r2SCAN+SOC run on antifluorite rubidium telluride (Fm-3m, #225), electrons as charge carriers finished: Seebeck coefficient at 900 K (doping 1e+18 per cm³) = -490 μV/K, Seebeck coefficient at 900 K (doping 1e+19 per cm³) = -295 μV/K, Seebeck coefficient at 900 K (doping 1e+20 per cm³) = -123 μV/K
DFT (r2SCAN) run on CaMgO2 (calcium magnesium oxide) (P4/mmm, #123) finished: volume = 12.4 Å³ per atom
r2SCAN+rVV10 run on Sc4AsS3 (R-3m, #166) finished: formation energy = -2.02 eV per atom
r2SCAN+rVV10 run on Ag2S3 (C2/c, #15) finished: net magnetic moment = 0.00 μB per atom
r2SCAN+rVV10 run on IrBa6P (P-31m, #162) finished: plasma frequency = 1.65 eV, rms Fermi velocity = 2.73 ×10⁵ m/s, resistivity times mean free path = 53.4 ×10⁻¹⁶ Ω m², lowest plasma frequency = 1.29 eV, highest plasma frequency = 2.20 eV, resistivity times mean free path along best axis = 31.0 ×10⁻¹⁶ Ω m²
HSE06+SOC run on Al3GaN4 (Pm, #6), electrons as charge carriers finished: Seebeck coefficient at 300 K (doping 1e+18 per cm³) = -334 μV/K, Seebeck coefficient at 300 K (doping 1e+19 per cm³) = -152 μV/K, Seebeck coefficient at 300 K (doping 1e+20 per cm³) = -41 μV/K
hybrid DFT (HSE06) run on Ba2IrZnN (P4/mmm), +2% uniaxial strain along [110] finished: lowest optical phonon at the zone centre (negative if imaginary) = 26.10 cm⁻¹
DFT (r2SCAN) run on Al7Ag2Sr3 (R-3m, #166) finished: resistivity times mean free path along worst axis = 23.7 ×10⁻¹⁶ Ω m²